compound; space group; functional; result
In3GaAsSb3; Cm; r2SCAN meta-GGA; "unit-cell volume 511.3 Å³; number of formula units Z 2"
Sc3Pd2Zn3Si; P-62m, hexagonal; optB88-vdW; unit-cell volume (9 atoms) 154.3 Å³
Te; C2, monoclinic; PBE+D3(BJ); "unit-cell volume (6 atoms) 192.6 Å³; volume per atom 32.09 Å³"
CdHgZn3S5; R3m, rhombohedral; Stillinger-Weber (force field); unit-cell volume (hexagonal axes, 30 atoms) 652.2 Å³